Calculated properties

Ga2In3Sr3 (space group No. 63) was studied in G₀W₀@r2SCAN, where its G0W0 band narrowing at the Fermi level (r2SCAN starting point) equals 0.00 %, its occupied quasiparticle bandwidth from one-shot GW on r2SCAN equals 8.79 eV and its G_0W_0(r²SCAN) QP spectral weight Z at the Fermi energy equals 0.707.